Simulation summary

r2SCAN run on ZrTa3Co2 in No. 42 finished: volume per atom = 15.9 Å3/atom